Computed values

Q: What does LDA give for Cd3MgS2Te2 (Fmm2, orthorhombic) (remark: doubtful: it includes the strain energy of another functional's geometry)?
A: The energy of mixing from MgCd3Te4 and MgCd3S4 in the I-42m structure is 39.08 meV/atom.